Computed values

When p-type conduction in rhombohedral Au4SnP10 in R3m is calculated with HSE06+SOC, the Seebeck coefficient S at T = 600 K and doping concentration 1e+18 cm⁻³ is -3 uV/K, the Seebeck coefficient S at T = 600 K and doping concentration 1e+19 cm⁻³ is 2 uV/K, the Seebeck coefficient S at T = 600 K and doping concentration 1e+20 cm⁻³ is 39 uV/K and the Seebeck coefficient S at T = 600 K and doping concentration 1e+21 cm⁻³ is 45 uV/K.
We ran PBEsol on hexagonal Y4Sc5Zr2Rh9B16 in P6/mmm and found that its B_0 is 191 GPa.
We ran r2SCAN+SOC on tetragonal LaFeNiP2 in I-4m2 and found that its magnetocrystalline anisotropy K is -0.71 MJ/m³ and its E_MCA is -0.36 meV per magnetic atom.
When C on Sb's site in Ca2Sb in I4/mmm (in the growth that favours it most) is calculated with r2SCAN+rVV10 with HSE06 band edges (remark: further charges may be stable), the energy of defect formation with the Fermi level at the gap centre is 2.84 eV.
We ran r2SCAN on tetragonal LaPd2Au4 in I4/mmm and found that its C_abs/V of a small sphere in water (400–700 nm) is 19 μm²/μm³ and its C_abs/V of a small sphere in water (700–1350 nm) is 4.5 μm²/μm³.
We ran r2SCAN on trigonal ordered Cd0.25Zn0.75S0.5Se0.5 in P3m1 and found that its cell volume per atom is 22.6 Å^3/atom.
We ran r2SCAN on Cs2AmNb2O7 in Cmcm and found that its electric field gradient (EFG) V_zz at cesium nuclei is 7.98 ×10²¹ V/m², its (V_xx − V_yy)/V_zz at the Cs site is 0.15, its magnitude of the Cs quadrupole coupling constant is 0.662 MHz, its frequency of the uppermost Cs NQR line is 0.142 MHz, its electric field gradient (EFG) V_zz at niobium nuclei is -7.94 ×10²¹ V/m² and its (V_xx − V_yy)/V_zz at the Nb site is 0.10.
When Fe2Co3Ge in P-3m1 is calculated with r2SCAN, the ρλ along the worst axis is 15.7 ×10⁻¹⁶ Ω m² and the transport spin polarisation is 100 %.
We ran r2SCAN+U+rVV10 on trigonal K3AgMn2Cl9 in P-3m1 and found that its nearest-neighbour bond length d(Mn–Cl) is 2.42 Å, its nearest-neighbour bond length d(Ag–Cl) is 2.58 Å and its nearest-neighbour bond length d(K–Cl) is 3.50 Å.
When orthorhombic Y2FeSbO7 in Imma is calculated with r2SCAN+U and HSE06, the maximum polar LO phonon wavenumber is 778 1/cm.
When O vacancy in K2Si2O5 in Cc (site 4a at 0.4 0.08 0.22) is calculated with r2SCAN with HSE06 band edges (remark: further charges may be stable), the zero-phonon line for hole capture in charge state +1 is 3.34 eV.
We ran r2SCAN on amorphous Ga0.6Ge0.4O1.7 on GaN (remark: a learned potential made the glass) and found that its density of the insulating layer is 4.129 g/cm^3 and its gate dielectric optical permittivity ε_opt is 2.876.